Simulation summary

Within r²SCAN, intermetallic CaYCuGa [F-43m] is found to have an imaginary dielectric function ε2 (interband only) at 0.5 eV of 38, an imaginary dielectric function ε2 (interband only) at 0.75 eV of 30, an imaginary dielectric function ε2 (interband only) at 1 eV of 23, an imaginary dielectric function ε2 (interband only) at 1.25 eV of 13, an imaginary dielectric function ε2 (interband only) at 1.5 eV of 8.1 and an imaginary dielectric function ε2 (interband only) at 2 eV of 13.

Within HSE06, B substituting for Al (site 3 of 4) in In3Al4P6As [Cm] (1 in 12) is found to have a calculated widest DOS gap near the Fermi level EF of 2.042 eV and a calculated gap between the highest occupied and lowest unoccupied levels of 2.042 eV.